1. SrGeRuO₅ (C2/c): DFT-r2SCAN energy of the lowest non-altermagnetic order relative to the lowest altermagnetic order -2.6 meV per magnetic atom
2. Hf4CO (I41md): DFT-r2SCAN ⟨V_Bader⟩(Hf) 17.5 Å3, ⟨V_Bader⟩(C) 14.3 Å3, ⟨V_Bader⟩(O) 10.1 Å3